First-principles data

Crystal, Space group, Functional, Result
LaAsSe, #64, r²SCAN+rVV10, energy above hull (E_hull) 20 meV per atom; E_coh 5.12 eV/atom; electronic DOS g(EF) 0.001 per eV per atom; Sommerfeld constant without mass enhancement 0.006 mJ/(mol K²); density ρ 6.37 g/cm³
Sr2Au3SnGe4, #115, r2SCAN meta-GGA, energy above hull (E_hull) 60 meV per atom; E_coh 3.71 eV/atom; electronic DOS g(EF) 0.31 per eV per atom; Sommerfeld constant without mass enhancement 7.2 mJ/(mol K²); density ρ 8.68 g/cm³; ΔHf (incl. SOC) -0.460 eV/atom